CsV3O(PO4)(P2O7)2 in Cm | r2SCAN+U | electrons per atom (filled shells, O 2p) 5.0 | band centre from the valence band top (filled shells, O 2p) -4.18 eV
LaRuRhP2 in I-4m2 | r2SCAN | electrons per atom (filled shells, La 5d) 2.1 | band centre from the Fermi level (filled shells, La 5d) -2.94 eV | electrons per atom (filled shells, La 4f) 0.2 | band centre from the Fermi level (filled shells, La 4f) -1.90 eV | electrons per atom (filled shells, Ru 4d) 7.4 | band centre from the Fermi level (filled shells, Ru 4d) -3.30 eV
BiMgO4Zn in Imma | r2SCAN | electrons per atom (filled shells, O 2p) 5.2 | band centre from the valence band top (filled shells, O 2p) -3.89 eV
V4Ru5Cu in P4/mmm | r2SCAN | electrons per atom (filled shells, V 3d) 3.8 | band centre from the Fermi level (filled shells, V 3d) -2.86 eV | electrons per atom (filled shells, Ru 4d) 7.3 | band centre from the Fermi level (filled shells, Ru 4d) -3.36 eV | electrons per atom (filled shells, Cu 3d) 9.7 | band centre from the Fermi level (filled shells, Cu 3d) -2.82 eV
Ag2Br8MoRb in P-1 | r2SCAN+U+rVV10 | electrons per atom (filled shells, Br 4p) 5.4 | band centre from the Fermi level (filled shells, Br 4p) -2.25 eV
C5H6N2OSe in P21/c | r2SCAN+rVV10 | electrons per atom (filled shells, C 2p) 2.5 | band centre from the valence band top (filled shells, C 2p) -6.14 eV | electrons per atom (filled shells, H 1s) 0.6 | band centre from the valence band top (filled shells, H 1s) -6.77 eV | electrons per atom (filled shells, O 2p) 4.6 | band centre from the valence band top (filled shells, O 2p) -4.03 eV
Ti4Nb5In2 in C2/m | r2SCAN | electrons per atom (filled shells, Ti 3d) 2.8 | band centre from the Fermi level (filled shells, Ti 3d) -1.24 eV | electrons per atom (filled shells, Nb 4d) 4.4 | band centre from the Fermi level (filled shells, Nb 4d) -1.58 eV | electrons per atom (filled shells, In 5s) 1.1 | band centre from the Fermi level (filled shells, In 5s) -6.22 eV
BaRu2Si2Sr in P4mm | r2SCAN+rVV10 | electrons per atom (filled shells, Ba 5p) 6.0 | band centre from the Fermi level (filled shells, Ba 5p) -13.90 eV | electrons per atom (filled shells, Ru 4d) 7.7 | band centre from the Fermi level (filled shells, Ru 4d) -2.41 eV | electrons per atom (filled shells, Si 3p) 3.0 | band centre from the Fermi level (filled shells, Si 3p) -3.00 eV
Al2B2Co5Ga in P4/mbm | r2SCAN | electrons per atom (filled shells, Al 3p) 2.2 | band centre from the Fermi level (filled shells, Al 3p) -5.03 eV | electrons per atom (filled shells, B 2p) 2.7 | band centre from the Fermi level (filled shells, B 2p) -5.10 eV
C14H12F12I2N2 in P-1 | r2SCAN+rVV10 | electrons per atom (filled shells, I 5p) 4.8 | band centre from the valence band top (filled shells, I 5p) -0.70 eV | electrons per atom (filled shells, F 2p) 5.2 | band centre from the valence band top (filled shells, F 2p) -6.04 eV
ordered Ge0.3125Si0.6875 in P1 | r2SCAN | electrons per atom (filled shells, Ge 4s) 1.3 | band centre from the valence band top (filled shells, Ge 4s) -9.31 eV | electrons per atom (filled shells, Ge 4p) 2.8 | band centre from the valence band top (filled shells, Ge 4p) -3.61 eV | electrons per atom (filled shells, Si 3p) 2.8 | band centre from the valence band top (filled shells, Si 3p) -3.80 eV
NaFe2O3 in P21/m | r2SCAN+U | electrons per atom (filled shells, Fe 3d) 5.9 | band centre from the valence band top (filled shells, Fe 3d) -5.35 eV | electrons per atom (filled shells, O 2p) 5.2 | band centre from the valence band top (filled shells, O 2p) -4.21 eV
ScZr2B6 in P6/mmm | r2SCAN | electrons per atom (filled shells, Sc 3d) 1.9 | band centre from the Fermi level (filled shells, Sc 3d) -2.59 eV | electrons per atom (filled shells, Zr 4d) 2.9 | band centre from the Fermi level (filled shells, Zr 4d) -3.04 eV | electrons per atom (filled shells, B 2p) 2.5 | band centre from the Fermi level (filled shells, B 2p) -3.97 eV
Ba2AgGaN in P21/m | r2SCAN+rVV10 | electrons per atom (filled shells, Ga 4p) 2.0 | band centre from the Fermi level (filled shells, Ga 4p) -2.33 eV | electrons per atom (filled shells, N 2p) 4.5 | band centre from the Fermi level (filled shells, N 2p) -2.51 eV
C6H6N2O in P2_1/c | r2SCAN+rVV10 | electrons per atom (filled shells, C 2p) 2.7 | band centre from the valence band top (filled shells, C 2p) -4.69 eV | electrons per atom (filled shells, H 1s) 0.6 | band centre from the valence band top (filled shells, H 1s) -5.98 eV | electrons per atom (filled shells, O 2p) 4.7 | band centre from the valence band top (filled shells, O 2p) -2.31 eV
IrMn3Nb2 in C2/m | r2SCAN | electrons per atom (filled shells, Nb 4d) 4.3 | band centre from the Fermi level (filled shells, Nb 4d) -2.06 eV | electrons per atom (filled shells, Mn 3d) 5.6 | band centre from the Fermi level (filled shells, Mn 3d) -2.84 eV | electrons per atom (filled shells, Ir 5d) 7.9 | band centre from the Fermi level (filled shells, Ir 5d) -3.68 eV
Ag2AuSbTe4 in P2/m | r2SCAN+rVV10 | electrons per atom (filled shells, Ag 4d) 9.8 | band centre from the Fermi level (filled shells, Ag 4d) -4.62 eV | electrons per atom (filled shells, Au 5d) 9.7 | band centre from the Fermi level (filled shells, Au 5d) -4.23 eV | electrons per atom (filled shells, Sb 5s) 1.9 | band centre from the Fermi level (filled shells, Sb 5s) -9.17 eV
Ca3Pd8Sb in R3m | r2SCAN | electrons per atom (filled shells, Pd 4d) 9.4 | band centre from the Fermi level (filled shells, Pd 4d) -2.73 eV | electrons per atom (filled shells, Sb 5s) 1.8 | band centre from the Fermi level (filled shells, Sb 5s) -9.39 eV | electrons per atom (filled shells, Sb 5p) 3.5 | band centre from the Fermi level (filled shells, Sb 5p) -3.51 eV
C14H18 in P2_1/c | r2SCAN+rVV10 | electrons per atom (filled shells, C 2p) 3.1 | band centre from the valence band top (filled shells, C 2p) -4.61 eV | electrons per atom (filled shells, H 1s) 0.7 | band centre from the valence band top (filled shells, H 1s) -5.77 eV
CoCu3Pd6 in P2_1/m | r2SCAN | electrons per atom (filled shells, Co 3d) 7.5 | band centre from the Fermi level (filled shells, Co 3d) -2.71 eV | electrons per atom (filled shells, Pd 4d) 9.4 | band centre from the Fermi level (filled shells, Pd 4d) -2.64 eV | electrons per atom (filled shells, Cu 3d) 9.8 | band centre from the Fermi level (filled shells, Cu 3d) -2.12 eV
CrNiTi2 in Fm-3m | r2SCAN | electrons per atom (filled shells, Ti 3d) 2.9 | band centre from the Fermi level (filled shells, Ti 3d) -1.80 eV | electrons per atom (filled shells, Cr 3d) 5.5 | band centre from the Fermi level (filled shells, Cr 3d) -1.06 eV | electrons per atom (filled shells, Ni 3d) 8.7 | band centre from the Fermi level (filled shells, Ni 3d) -2.72 eV
monazite-type AsNdO4 | r2SCAN | electrons per atom (filled shells, Nd 5d) 1.1 | band centre from the valence band top (filled shells, Nd 5d) -2.62 eV | electrons per atom (filled shells, As 4s) 0.6 | band centre from the valence band top (filled shells, As 4s) -7.73 eV | electrons per atom (filled shells, As 4p) 1.2 | band centre from the valence band top (filled shells, As 4p) -4.28 eV
GeLi2O2S2Sr in C2 | r2SCAN | electrons per atom (filled shells, S 3p) 5.0 | band centre from the valence band top (filled shells, S 3p) -1.13 eV
MnNb4Te8 in P63/mmc | r2SCAN+rVV10 | electrons per atom (filled shells, Te 5p) 4.3 | band centre from the Fermi level (filled shells, Te 5p) -3.15 eV